Calculated properties

r2SCAN gives PdAgAu (No. 107) a mean Bader basin volume (Pd) of 15.9 Å³, a mean Bader basin volume (Ag) of 15.6 Å³ and a mean Bader basin volume (Au) of 17.9 Å³. r2SCAN gives the Pt 4f core level of PtSeS (P3m1) (reference: platinum, in space group 225) a binding energy from the valence band top of 73.23 eV, a binding energy shift of 2.16 eV, an initial state part of the shift of 1.26 eV and a screening part of the shift of 0.90 eV. r2SCAN predicts that Na₈AuHg₂ (No. 12) has a width of hyperbolic range of 0.00 eV and a mean interband ε2 from 800 to 2500 nm of 22. r2SCAN with spin–orbit coupling gives valence-band holes in Pb₃Ga₃Ge₂SbO₁₄ (No. 150) a highest power factor over relaxation time (300 K) of 6.9 ×10¹⁰ W/(m K² s), a highest power factor over relaxation time (600 K) of 9.0 ×10¹⁰ W/(m K² s) and a highest power factor over relaxation time (900 K) of 9.2 ×10¹⁰ W/(m K² s). PET-MAD-S 1.6 (machine-learned potential) predicts that B₃AlN₃Sb (No. 6) has an energy of formation of -0.37 eV/atom. r2SCAN predicts that the (110) surface of RhSbS (P213) (ending in S over Rh) has a surface energy of 1.40 J/m2. r2SCAN gives RbMnRuAs₂ (No. 119) a magnetisation of 0.27 T and a spin polarisation at Fermi level of -63 %. Experimentally, GaN (P63mc) has a band gap of 3.5 eV (wurtzite, 300 K). HSE06 predicts that alpha-gallium mononitride has a calculated band gap of 3.20 eV. PBEsol predicts that TiAg₂ (No. 129) has an elastic constant C44 of 53.44 GPa, a Poisson's ratio (Hill average) of 0.362, a longitudinal speed of sound in a polycrystal of 4.372 km/s, a transverse speed of sound in a polycrystal of 2.032 km/s and an elastic Debye temperature of 266.9 K. HSE06 gives NaTl₂Ni₂F₇ (No. 139) a sizes of the largest moments within atomic spheres (Ni) of 1.74 μB. r2SCAN+rVV10 predicts that C₃₀H₂₅BBr₃N₆Tl (No. 146) has a volume of 11.1 Å³/atom. r2SCAN+rVV10 with HSE06 band edges gives fcc Al (100)/orthorhombic Li₂PdO₂ (011) (remark: this method failed a lab check: a barrier's change between two metals on one substrate) an electron barrier of 1.20 eV and a hole barrier of 2.04 eV. r2SCAN+rVV10 predicts that amorphous Si94N6 at 2.399 g/cm³ (remark: a learned potential made the glass; this method failed its lab check; its conductivities tend to be low) has a Allen-Feldman thermal conductivity (100 K) of 0.460 W/(m K), a Allen-Feldman thermal conductivity (150 K) of 0.611 W/(m K), a Allen-Feldman thermal conductivity (200 K) of 0.697 W/(m K), a Allen-Feldman thermal conductivity (250 K) of 0.748 W/(m K), a Allen-Feldman thermal conductivity (400 K) of 0.815 W/(m K) and a Allen-Feldman thermal conductivity (500 K) of 0.832 W/(m K). r2SCAN predicts that Sm₂CoGa₈ (No. 123) has a density of 7.57 g/cm³, an energy above competing phases of 44 meV/atom and a states at Fermi level of 0.35 per eV per atom. r2SCAN gives Ti₂SiC (No. 123) (remark: doubtful: the cell and its end members may not have kept one structure) an energy of mixing from TiC and TiSi in the Fm-3m structure of 446.5 meV/atom. r2SCAN gives TaNb₂Au (No. 65) a volume of 17.7 Å³/atom.